DFT results

* MnFe6Ge6 [P6/mmm], -2% uniaxial strain along [11-20]: DFT (r2SCAN) a-axis lattice constant 5.010 angstrom, lattice constant c 8.128 angstrom, density 7.867 g/cm³, mean NN distance 2.508 angstrom, shortest Mn nearest-neighbour distance 2.753 angstrom, largest Mn–ligand distance in the first coordination shell 3.217 angstrom
* CaLaNi2Si4 [#38], (100)-plane biaxial strain: +1%: DFT (r2SCAN) a-axis lattice constant 3.984 angstrom, b-axis lattice constant 4.199 angstrom, lattice constant c 16.85 angstrom, density 4.814 g/cm³, mean NN distance 2.521 angstrom, shortest Si nearest-neighbour distance 2.297 angstrom
* AgCu3Al6 [#156], Sn at the Al position (Sn_Al) (site 4 of 6), 1-in-24 replacement: DFT (r2SCAN) a-axis lattice constant 4.194 angstrom, lattice constant c 10.23 angstrom, avg. dopant–NN distance (6 neighbors) 2.654 angstrom, relative change in mean atomic volume 1.831 %
* ZrTiWSi6 [P2]: DFT (r2SCAN) a-axis lattice constant 4.775 angstrom, b-axis lattice constant 6.585 angstrom, lattice constant c 4.778 angstrom, density 6.233 g/cm³, mean NN distance 2.552 angstrom, angle between the a and c axes of the conventional cell 119.4 °
* Sr2LaTaO6 [#12], (001)-plane biaxial strain: -1%: hybrid DFT (HSE06) a-axis lattice constant 10.10 angstrom, b-axis lattice constant 5.917 angstrom, lattice constant c 6.017 angstrom, density 6.546 g/cm³, mean NN distance 2.139 angstrom, shortest La nearest-neighbour distance 2.362 angstrom
* Pd2In3 [#164]: DFT (r2SCAN) a-axis lattice constant 4.553 angstrom, lattice constant c 5.562 angstrom, density 9.266 g/cm³, mean NN distance 2.756 angstrom [lab value: a = 4.535, c = 5.512 Å (D5_13)]
* H4GeNCl3 [#146]: HSE06+D3 a-axis lattice constant 7.111 angstrom, lattice constant c 11.28 angstrom, density 1.988 g/cm³, mean NN distance 1.587 angstrom, shortest Ge nearest-neighbour distance 2.352 angstrom, largest Ge–ligand distance in the first coordination shell 2.352 angstrom
* CaAgCu4 [#216]: DFT (r2SCAN) a-axis lattice constant 7.110 angstrom, density 7.433 g/cm³, mean NN distance 2.646 angstrom
* Mo3WO12 [Cm], at 2 GPa: DFT (r2SCAN) a-axis lattice constant 10.67 angstrom, b-axis lattice constant 10.66 angstrom, lattice constant c 3.907 angstrom, density 4.962 g/cm³, mean NN distance 1.755 angstrom, shortest Mo nearest-neighbour distance 1.724 angstrom
* GeSb4Se4 [P-3m1]: r2SCAN+rVV10 a-axis lattice constant 4.075 angstrom, lattice constant c 16.97 angstrom
* Cu2InBSe4 [#40]: DFT (r2SCAN) a-axis lattice constant 7.807 angstrom, b-axis lattice constant 7.861 angstrom, lattice constant c 10.78 angstrom, density 5.710 g/cm³, mean NN distance 2.225 angstrom
* V11Mn [Immm]: DFT (r2SCAN) a-axis lattice constant 4.174 angstrom, b-axis lattice constant 5.930 angstrom, lattice constant c 12.56 angstrom, density 6.574 g/cm³, mean NN distance 2.530 angstrom
* MgZn5Se2Te4 [#156], (0001)-plane biaxial strain: -1.2%: hybrid DFT (HSE06) a-axis lattice constant 4.214 angstrom, lattice constant c 21.26 angstrom, density 5.180 g/cm³, mean NN distance 2.572 angstrom, shortest Se nearest-neighbour distance 2.468 angstrom, largest Se–ligand distance in the first coordination shell 2.543 angstrom
* inverse spinel MgIn2S4 [#74]: optB86b-vdW a-axis lattice constant 7.672 angstrom, b-axis lattice constant 7.591 angstrom, lattice constant c 10.742 angstrom
* AgCd2GaS4 [#31], C at the S position (C_S) (site 1 of 3), 1-in-16 replacement: DFT (r2SCAN) a-axis lattice constant 8.071 angstrom, b-axis lattice constant 6.935 angstrom, lattice constant c 6.547 angstrom, avg. dopant–NN distance (4 neighbors) 2.190 angstrom, relative change in mean atomic volume -2.418 %
* wurtzite CuH: vdW-DF3-opt2 a-axis lattice constant 2.844 angstrom, lattice constant c 4.568 angstrom [lab value: a = 2.89, c = 4.61 Å (wurtzite, X-ray and neutron diffraction)]